Computed values

Calculations on InZn$_{3}$Sr$_{2}$Ge$_{4}$ [No. 115] with DFT (r2SCAN) yield a resistivity times mean free path along worst axis of 328 ×10⁻¹⁶ Ω m².
Calculations on Y$_{5}$Se$_{2}$S$_{5}$ [No. 12] with DFT (r2SCAN) yield a resistivity times mean free path along worst axis of 355 ×10⁻¹⁶ Ω m².
Calculations on Al$_{3}$GaPt$_{4}$Ca$_{2}$ [No. 115] with DFT (r2SCAN) yield a resistivity times mean free path along worst axis of 25.5 ×10⁻¹⁶ Ω m².
Calculations on InPt$_{6}$La$_{2}$B [No. 166] with DFT (r2SCAN) yield a resistivity times mean free path along worst axis of 58.2 ×10⁻¹⁶ Ω m².